compound; space group; case; functional; remark; result
ThIn₂PbTe₄; P2/m; Br incorporated on the Te sublattice (Br_Te) (next to 3 In, 2 Pb and 1 Th), site fraction 1/16; r2SCAN+rVV10; doubtful: the moment doesn't fit the electron count, so bands are partly filled on this k-mesh; "total spin magnetic moment of the cell 0.833 μB; highest spin magnetic moment among all atomic sites 0.138 μB"
Sc₄AuGa₃; Pmm2; -; DFT (r2SCAN); -; "shortest Ga–Ga distance 2.64 Å; nearest-neighbour Au–Ga distance 2.72 Å; nearest-neighbour Sc–Ga distance 2.81 Å; nearest-neighbour Sc–Au distance 2.82 Å"
Hg2SnSe4; I-4; -; r2SCAN+rVV10; -; "electron effective mass in the ab plane 0.082 m_0; electron effective mass along c 0.10 m_0"
CaCrO4; Cmcm; holes; HSE06 + spin-orbit coupling; -; "S (900 K, doping 1e+18 cm⁻³) 804 μV K⁻¹; S (900 K, doping 1e+19 cm⁻³) 605 μV K⁻¹; S (900 K, doping 1e+20 cm⁻³) 407 μV K⁻¹; S (900 K, doping 1e+21 cm⁻³) 211 μV K⁻¹"